[r2SCAN meta-GGA] V3WAl (P-1, No. 2): convex hull distance ΔE_hull = 108 meV/atom, cohesive energy (E_coh) = 5.24 eV atom⁻¹, electronic density of states at the Fermi level N(EF) = 0.82 per eV per atom, bare Sommerfeld coefficient = 9.60 mJ/(mol K²), mass density = 8.51 g cm⁻³, formation enthalpy with spin-orbit coupling = -0.118 eV atom⁻¹
[r2SCAN meta-GGA] Ni2Ga2Al (P-3m1, No. 164): convex hull distance ΔE_hull = 0.0 meV/atom, cohesive energy (E_coh) = 4.22 eV atom⁻¹, electronic density of states at the Fermi level N(EF) = 0.25 per eV per atom, bare Sommerfeld coefficient = 2.90 mJ/(mol K²), mass density = 6.98 g cm⁻³
[r2SCAN meta-GGA] Zr3WMn8 (P1, No. 1): convex hull distance ΔE_hull = 90 meV/atom, cohesive energy (E_coh) = 4.28 eV atom⁻¹, electronic density of states at the Fermi level N(EF) = 0.86 per eV per atom, bare Sommerfeld coefficient = 24.2 mJ/(mol K²), mass density = 7.87 g cm⁻³, formation enthalpy with spin-orbit coupling = -0.037 eV atom⁻¹
[r2SCAN meta-GGA] Ti2Cr3Fe (R-3m): convex hull distance ΔE_hull = 137 meV/atom, cohesive energy (E_coh) = 4.02 eV atom⁻¹, electronic density of states at the Fermi level N(EF) = 0.58 per eV per atom, bare Sommerfeld coefficient = 8.16 mJ/(mol K²), mass density = 6.37 g cm⁻³
[r2SCAN meta-GGA] BaSr3Mg8 (R3m): convex hull distance ΔE_hull = 7 meV/atom, cohesive energy (E_coh) = 1.86 eV atom⁻¹, electronic density of states at the Fermi level N(EF) = 0.82 per eV per atom, bare Sommerfeld coefficient = 23.2 mJ/(mol K²), mass density = 2.56 g cm⁻³
[r²SCAN+rVV10] Sr3SnN (Cmmm, No. 65): convex hull distance ΔE_hull = 14 meV/atom, cohesive energy (E_coh) = 3.63 eV atom⁻¹, electronic density of states at the Fermi level N(EF) = 0.08 per eV per atom, bare Sommerfeld coefficient = 0.90 mJ/(mol K²), mass density = 4.70 g cm⁻³, formation enthalpy with spin-orbit coupling = -0.814 eV atom⁻¹
[r2SCAN meta-GGA] Y2MgPt2 (P4/mbm, No. 127): convex hull distance ΔE_hull = 42 meV/atom, cohesive energy (E_coh) = 5.37 eV atom⁻¹, electronic density of states at the Fermi level N(EF) = 0.63 per eV per atom, bare Sommerfeld coefficient = 7.45 mJ/(mol K²), mass density = 8.92 g cm⁻³, formation enthalpy with spin-orbit coupling = -1.081 eV atom⁻¹
[r2SCAN meta-GGA] Hf6RhAs2 (P-62m, No. 189): convex hull distance ΔE_hull = 32 meV/atom, cohesive energy (E_coh) = 6.28 eV atom⁻¹, electronic density of states at the Fermi level N(EF) = 0.52 per eV per atom, bare Sommerfeld coefficient = 11.16 mJ/(mol K²), mass density = 12.7 g cm⁻³, formation enthalpy with spin-orbit coupling = -0.802 eV atom⁻¹
[r2SCAN meta-GGA] Zr6MoRh5 (Cmmm, No. 65): convex hull distance ΔE_hull = 23 meV/atom, cohesive energy (E_coh) = 6.30 eV atom⁻¹, electronic density of states at the Fermi level N(EF) = 0.65 per eV per atom, bare Sommerfeld coefficient = 18.4 mJ/(mol K²), mass density = 9.04 g cm⁻³
[r2SCAN meta-GGA] La2Pt4GeSb3 (P-4m2, No. 115): convex hull distance ΔE_hull = 30 meV/atom, cohesive energy (E_coh) = 5.20 eV atom⁻¹, electronic density of states at the Fermi level N(EF) = 0.42 per eV per atom, bare Sommerfeld coefficient = 10.0 mJ/(mol K²), mass density = 11.25 g cm⁻³, formation enthalpy with spin-orbit coupling = -0.966 eV atom⁻¹
[r2SCAN meta-GGA] YPd4Au2 (I4/mmm, No. 139): convex hull distance ΔE_hull = 72 meV/atom, cohesive energy (E_coh) = 4.41 eV atom⁻¹, electronic density of states at the Fermi level N(EF) = 0.33 per eV per atom, bare Sommerfeld coefficient = 5.46 mJ/(mol K²), mass density = 12.21 g cm⁻³, formation enthalpy with spin-orbit coupling = -0.510 eV atom⁻¹
[r2SCAN meta-GGA] Hf3Ti2Ge3 (P63/mcm, No. 193): convex hull distance ΔE_hull = 0.0 meV/atom, cohesive energy (E_coh) = 5.82 eV atom⁻¹, electronic density of states at the Fermi level N(EF) = 0.43 per eV per atom, bare Sommerfeld coefficient = 8.08 mJ/(mol K²), mass density = 10.02 g cm⁻³, formation enthalpy with spin-orbit coupling = -0.811 eV atom⁻¹